Computed values

formula; symmetry; case; theory; maximum first-shell Zr–neighbour separation r_max [angstrom]; strain averaged over the two transverse directions [%]
ZrS3; #11; [001] axis strained uniaxially by -2.25%; HSE06+D3; 2.714; 0.201